Simulation summary

r²SCAN predicts that a neutral Al vacancy in Rh2Al5 (space group P63/mmc) (site 2a at 0 0 0, Al-rich) has an E_form of 2.0 eV.
r²SCAN predicts that a neutral Ti vacancy (site 2 of 2) in HfZr2Ti3N6 (space group P2/m) (24-atom cell, from the pure elements) has an E_form of 2.2 eV.